Calculated properties

Compound  Symmetry  Theory  Electric field gradient V_zz at Mg [×10²¹ V/m²]  Asymmetry parameter of the electric field gradient at Mg  Magnitude of the Mg quadrupole coupling constant [MHz]  Position of the highest-frequency peak in the magnesium NQR spectrum [MHz]  Electric field gradient V_zz at P [×10²¹ V/m²]  Asymmetry parameter of the electric field gradient at P
MgCo₂(PO₄)₂F₂  P-1, no. 2  r2SCAN+U  -0.92  0.82  4.42  1.20  -2.84  0.47